DFT results

We ran r2SCAN+rVV10 on amorphous Si₇₀H₃₀ (1.919 g/cc) (remark: a learned potential made the glass) and found that its phonon entropy at 300 K is 2.02 k_B per atom and its zero-point energy (ZPE) is 103 meV per atom.
When amorphous Sb₂₄Se₂₈Te₂₈S₂₀ is calculated with r2SCAN+rVV10 (remark: a learned potential made the glass), the phonon entropy at 300 K is 5.35 k_B per atom and the zero-point energy (ZPE) is 23.4 meV per atom.
When amorphous Si36As28Se36 is calculated with r2SCAN+rVV10 (remark: a learned potential made the glass), the phonon entropy at 300 K is 3.87 k_B per atom and the zero-point energy (ZPE) is 40.5 meV per atom.
We ran r2SCAN+rVV10 on amorphous As₃₅Te₆₅ (remark: a learned potential made the glass) and found that its phonon entropy at 300 K is 5.76 k_B per atom and its zero-point energy (ZPE) is 19.8 meV per atom.
We ran r2SCAN+rVV10 on amorphous 61.2HfO₂–25Al₂O₃–13.7ZnO (mol%) (remark: a learned potential made the glass) and found that its phonon entropy at 300 K is 2.14 k_B per atom and its zero-point energy (ZPE) is 75.4 meV per atom.
We ran r²SCAN on amorphous Fe₅₁Ge₄₉ (remark: a learned potential made the glass; some cells are partly ordered) and found that its phonon entropy at 300 K is 4.09 k_B per atom and its zero-point energy (ZPE) is 31.4 meV per atom.
When amorphous 49.6Al₂O₃–37.4SiO₂–13Y₂O₃ (mol%) is calculated with r2SCAN+rVV10 (remark: a learned potential made the glass), the phonon entropy at 300 K is 1.77 k_B per atom and the zero-point energy (ZPE) is 90.0 meV per atom.
When amorphous 55Ta₂O₅–45Nb₂O₅ (mol%) is calculated with r2SCAN+rVV10 (remark: a learned potential made the glass; the cells have voids), the phonon entropy at 300 K is 2.43 k_B per atom and the zero-point energy (ZPE) is 71.5 meV per atom.